Computed values

formula & space group & case & functional & longest Se–neighbour distance in the first coordination sphere [Å] & mean transverse strain ε$_{trans}$ [%] \\
\hline
HfSnS$_3$Se & Cm & under uniaxial strain of -0.8% in the [010] direction & r2SCAN+D3(BJ) & 2.682 & 0.183 \\
SnGe4Se5 & C2/m & +1% uniaxial strain along [100] & r²SCAN & 2.964 & -0.277 \\